[r2SCAN meta-GGA] Ca5Cu2N4 in P4/ncc: field gradient Vzz (Cu) = -13.1 ×10²¹ V/m², field gradient's asymmetry (Cu) = 0.14, quadrupole coupling size (Cu) = 69.5 MHz, highest NQR line (Cu) = 34.9 MHz, field gradient Vzz (N) = -2.69 ×10²¹ V/m², field gradient's asymmetry (N) = 0.47
[r2SCAN meta-GGA] Th7Ru3 in P63mc: field gradient Vzz (Ru) = 9.79 ×10²¹ V/m², field gradient's asymmetry (Ru) = 0.95, quadrupole coupling size (Ru) = 109 MHz, highest NQR line (Ru) = 29.0 MHz
[r2SCAN meta-GGA] tarbuttite (Zn2(PO4)(OH)): field gradient Vzz (H) = 3.88 ×10²¹ V/m², field gradient's asymmetry (H) = 0.02, quadrupole coupling size (H) = 0.268 MHz, highest NQR line (H) = 0.203 MHz, field gradient Vzz (P) = -1.17 ×10²¹ V/m², field gradient's asymmetry (P) = 0.31
[r2SCAN meta-GGA] orthorhombic RhAl5 in No. 51: field gradient Vzz (Rh) = -2.56 ×10²¹ V/m², field gradient's asymmetry (Rh) = 0.26
[r2SCAN meta-GGA] orthorhombic Ba5RhAu2 in No. 55: field gradient Vzz (Rh) = -6.38 ×10²¹ V/m², field gradient's asymmetry (Rh) = 0.01
[r2SCAN meta-GGA] La2FeIr3As4 in P-4m2: field gradient Vzz (La) = 2.31 ×10²¹ V/m², field gradient's asymmetry (La) = 0.41, quadrupole coupling size (La) = 11.5 MHz, highest NQR line (La) = 2.42 MHz, field gradient Vzz (Fe) = -3.78 ×10²¹ V/m², field gradient's asymmetry (Fe) = 0.00
[r2SCAN meta-GGA] tetragonal YPd4AuAl2 in No. 139: field gradient Vzz (Al) = 0.11 ×10²¹ V/m², field gradient's asymmetry (Al) = 0.00, quadrupole coupling size (Al) = 0.403 MHz, highest NQR line (Al) = 0.121 MHz
[r²SCAN+U] tetragonal GaZrMoO6 in No. 102: field gradient Vzz (Ga) = 3.03 ×10²¹ V/m², field gradient's asymmetry (Ga) = 0.89, quadrupole coupling size (Ga) = 12.5 MHz, highest NQR line (Ga) = 7.05 MHz, field gradient Vzz (Zr) = 8.75 ×10²¹ V/m², field gradient's asymmetry (Zr) = 0.57
[r²SCAN+rVV10] monoclinic NbNi2Se3 in No. 11: field gradient Vzz (Nb) = -4.86 ×10²¹ V/m², field gradient's asymmetry (Nb) = 0.22, quadrupole coupling size (Nb) = 37.6 MHz, highest NQR line (Nb) = 6.24 MHz
[r²SCAN+rVV10] monoclinic C10H10Cl2N2S2Zn in No. 15: field gradient Vzz (Cl) = 10.2 ×10²¹ V/m², field gradient's asymmetry (Cl) = 0.32, quadrupole coupling size (Cl) = 20.1 MHz, highest NQR line (Cl) = 10.2 MHz
[r²SCAN+U+rVV10] monoclinic K2CdMnBr6 in No. 14: field gradient Vzz (Mn) = 0.64 ×10²¹ V/m², field gradient's asymmetry (Mn) = 0.33, quadrupole coupling size (Mn) = 5.08 MHz, highest NQR line (Mn) = 1.49 MHz
[r2SCAN meta-GGA] ScFe2B2 in I4/mmm: field gradient Vzz (B) = -0.35 ×10²¹ V/m², field gradient's asymmetry (B) = 0.00, quadrupole coupling size (B) = 0.346 MHz, highest NQR line (B) = 0.173 MHz